Computed values

| compound | symmetry | theory | result |
|---|---|---|---|
| YbNi2SiGe | I4mm | PET-OMat-S (machine-learned potential) | unit cell volume 151.8 Å³; number of formula units Z 2 |
| ZrGa2Al3 | P-4m2 | DFT (PBEsol) | volume of the unit cell 106.4 Å³; number of formula units Z 1 |
| FeNi2Cu | P4/mmm | DFT (r2SCAN) | conventional cell volume (4 atoms) 44.52 Å³ |
| Fr3Lu(PO4)2 | P-3m1 | DFT (r2SCAN) | volume of the conventional unit cell (14 atoms) 252.4 Å³ |
| InBi | Pmmn | PET-OMAD-S (machine-learned potential) | unit cell volume (Z = 2) 115.7 Å³ |
| Na2Np2VS6 | C2/m | DFT (r2SCAN) | unit cell volume (22 atoms) 517.9 Å³ |
| C12H15ClO3 | P-1 | r2SCAN+rVV10 | unit cell volume 545.0 Å³; number of formula units Z 2; volume per atom 8.790 Å³ |
| PbHg2BeTe4 | R3m | DFT (PBEsol) | unit cell volume (hexagonal axes, Z = 3) 805.6 Å³ |